compound & symmetry & functional & result \\
\hline
PbTiO3 & Amm2 & MACE-MPA-0 (machine-learned potential) & unit-cell volume (10 atoms) 131.1 Å³ \\
Cs3InBr4 & I4/mmm & GGA-PBEsol & unit-cell volume 696.0 Å³; number of formula units Z 2; volume per atom 43.50 Å³ \\
ZrHf2S6 & C2/m, No. 12 & MACE-MPA-0+D3(BJ) (machine-learned potential) & unit-cell volume 390.8 Å³; number of formula units Z 2 \\
gadolinium hexaboride (GdB6) & Pm-3m, No. 221 & rev-vdW-DF2 & unit-cell volume (7 atoms) 69.09 Å³ \\
CaLi2RbSe4 & I4mm, No. 107 & PET-OMat-S (machine-learned potential) & unit-cell volume (Z = 2) 384.1 Å³ \\
NiIrGe & Amm2, No. 38 & r²SCAN & unit-cell volume 241.2 Å³; number of atoms in the cell 18 \\
ZnNaAs & P4/nmm, No. 129 & r2SCAN+rVV10 & unit-cell volume 119.1 Å³; number of formula units Z 2 \\
BaZn2Se2O6Cl2 & R-3m, No. 166 & r²SCAN & unit-cell volume (hexagonal axes, 39 atoms) 649.0 Å³ \\
CuPt-ordered Ga2PAs & R3m & GGA-PBEsol & unit-cell volume (hexagonal axes, 12 atoms) 261.5 Å³ \\
AlGa3O6 & Cm & GFN1-xTB (tight binding) & unit-cell volume 222.2 Å³; number of formula units Z 2 \\
Zr2PtNiSi4 & Pm & GGA-PBE & unit-cell volume (Z = 1) 131.0 Å³ \\
CuAg2PCl6 & R3 & SevenNet-0+D3(BJ) (machine-learned potential) & unit-cell volume (hexagonal axes, 30 atoms) 924.2 Å³ \\
PtNi & R-3m, No. 166 & GGA-PBE & unit-cell volume (hexagonal axes, Z = 3) 81.36 Å³ \\
AlYN2 & C2/m, No. 12 & PET-OMAD-S (machine-learned potential) & unit-cell volume 220.0 Å³; number of formula units Z 4 \\
ordered Sn0.3Ge0.6Si0.1 & R3m, No. 160 & PET-OMAD-S (machine-learned potential) & unit-cell volume (hexagonal axes, 30 atoms) 777.8 Å³ \\
ScAlN2 & P4/mmm, No. 123 & SevenNet-l3i5 (machine-learned potential) & unit-cell volume 40.80 Å³; number of formula units Z 1 \\
GaNi2CaSi & I4mm, No. 107 & GGA-PBE & unit-cell volume 163.6 Å³; number of formula units Z 2; volume per atom 16.36 Å³ \\
potassium azide (KN3) & C2/m, No. 12 & r²SCAN & unit-cell volume (Z = 2) 133.8 Å³ \\
Mn2NiPbO6 & R-3, No. 148 & r2SCANh & unit-cell volume (hexagonal axes, 60 atoms) 759.0 Å³ \\
Os2TiSc & Fm-3m, No. 225 & GGA-PBEsol & unit-cell volume (Z = 4) 241.8 Å³ \\
HfTiGe & R3m & r2SCAN+D3(BJ) & unit-cell volume (hexagonal axes, Z = 3) 175.1 Å³ \\
B5H9 & I4mm & r2SCAN+D4 & unit-cell volume 259.8 Å³; number of formula units Z 2; volume per atom 9.280 Å³ \\
TiCu3TlSe4 & P-43m, No. 215 & r2SCAN+rVV10 & unit-cell volume (9 atoms) 218.3 Å³ \\
ordered SnS0.5Se0.5 & P4/mmm, No. 123 & GGA-PBEsol & unit-cell volume (4 atoms) 104.9 Å³ \\
TaNb2CO2 & Cm & TPSS & unit-cell volume (Z = 2) 137.3 Å³ \\
fresnoite-type barium titanium germanate & P4bm, No. 100 & r²SCAN & unit-cell volume 411.8 Å³; number of formula units Z 2; volume per atom 15.84 Å³ \\
ordered Ga0.4Al0.6Sb0.6As0.4 & Imm2, No. 44 & TM & unit-cell volume (20 atoms) 521.3 Å³ \\
In2Ga4P3Bi3 & P3m1, No. 156 & r²SCAN & unit-cell volume (Z = 1) 333.1 Å³ \\
cotunnite-type zirconia & Pnma, No. 62 & GGA-PBEsol & unit-cell volume 119.3 Å³; number of formula units Z 4 \\
defect chalcopyrite CdGa2Se4 & I-4 & r²SCAN & unit-cell volume 365.4 Å³; number of atoms in the cell 14 \\
CoHg2MgO4 & Cm, No. 8 & GGA-PBEsol & unit-cell volume 222.9 Å³; number of formula units Z 2 \\
Al2In3P4As & R3m, No. 160 & PET-OMat-S (machine-learned potential) & unit-cell volume (hexagonal axes) 738.9 Å³; number of formula units Z 3 \\